DFT results

- Ni6Al5Ge in No. 65: HSE06 volume of the unit cell 283.0 Å³, number of atoms in the cell 24
- Zr2Si2SO7 in No. 8: MACE-MPA-0 (machine-learned potential) unit-cell volume (24 atoms) 304.3 Å³
- Rh3In2Sn in No. 164: r2SCAN unit cell volume 99.66 Å³, number of formula units Z 1, volume per atom 16.61 Å³
- Ni2TiAl in No. 225: HSE06+D3 volume of the conventional unit cell 190.4 Å³, number of atoms in the cell 16
- LaNi2Ge in P63/mmc: r2SCAN cell volume V (8 atoms) 144.5 Å³
- Pb3O(BO3)F in Pbcm: r2SCAN+rVV10 unit cell volume (36 atoms) 582.5 Å³
- Al2AsP in No. 115: r2SCAN unit-cell volume 86.72 Å³, number of formula units Z 1, volume per atom 21.68 Å³
- NaHSe in P21/m: HISS volume of the conventional unit cell 116.7 Å³, number of atoms in the cell 6
- spinel Sn2SiN4: HSE06 unit-cell volume (Z = 8) 630.0 Å³
- Rb2OsO4 in No. 12: r2SCAN cell volume V 537.6 Å³, number of formula units Z 4
- ZrHfSe4 in No. 123: PET-OMat-S (machine-learned potential) conventional cell volume 142.7 Å³, number of formula units Z 1
- As2Ge3S3Te3 in R3m: rVV10 unit cell volume (hexagonal axes, Z = 3) 841.6 Å³
- TiMoPtCu in No. 47: SCAN+rVV10 unit-cell volume 56.33 Å³, number of atoms in the cell 4
- Ca2LaZn3 in No. 123: PET-MAD-S 1.6 (machine-learned potential) cell volume V 150.5 Å³, number of formula units Z 1, volume per atom 25.08 Å³
- half-Heusler ZrNiSn in No. 216: PW91 cell volume V (12 atoms) 233.1 Å³
- Mo6AlSn in No. 200: r2SCAN unit cell volume (8 atoms) 127.0 Å³
- CaScAg2Pb2 in No. 164: PET-OMat-S (machine-learned potential) volume of the conventional unit cell (6 atoms) 149.1 Å³
- Hf2PdGe2 in No. 127: r2SCAN unit cell volume (10 atoms) 173.9 Å³
- ScBeB in P63/mmc: r2SCAN volume of the unit cell (Z = 2) 69.72 Å³
- YGe3 in No. 63: HISS cell volume V 326.2 Å³, number of atoms in the cell 16
- Ta2MoFe in P4/mmm: PBEsol cell volume (Z = 1) 60.54 Å³
- Mg2AlSi2 in Immm: PBEsol unit cell volume 179.0 Å³, number of atoms in the cell 10
- ThCo2H2 in No. 191: r2SCAN unit-cell volume 55.39 Å³, number of atoms in the cell 5
- CaMn2Se4 in Fd-3m: MACE-MPA-0 (machine-learned potential) unit cell volume (Z = 8) 1409 Å³
- CsCr2OS2 in No. 51: r2SCAN+rVV10 volume of the unit cell (Z = 2) 232.7 Å³
- Ir5NiZn6B3 in No. 63: PBE unit-cell volume 763.8 Å³, number of formula units Z 4, volume per atom 12.73 Å³
- Cd2SnGeBr8 in No. 2: LDA unit cell volume 341.3 Å³, number of formula units Z 1, volume per atom 28.44 Å³
- TaNbPt3 in Cmcm: HSE06 volume of the unit cell (Z = 4) 317.3 Å³
- TiPd6Cu in No. 123: r2SCAN unit-cell volume 115.8 Å³, number of formula units Z 1
- TaRhSn in F-43m: r2SCAN unit cell volume (12 atoms) 233.2 Å³, volume per atom 19.43 Å³
- CeFe2P2 in No. 139: PBE conventional cell volume (10 atoms) 148.3 Å³
- ZrMn6Ge5Si in No. 187: r2SCAN volume of the unit cell 181.0 Å³, number of atoms in the cell 13, volume per atom 13.92 Å³